Compound; Symmetry; Method; Result
trigonal Cs2MoI6; No. 164; SevenNet-0 (machine-learned potential); "cell volume 433.9 Å³; number of atoms in the cell 9"
In3PAs2; Imm2; PET-OMat-S (machine-learned potential); "volume of the unit cell 342.5 Å³; number of atoms in the cell 12"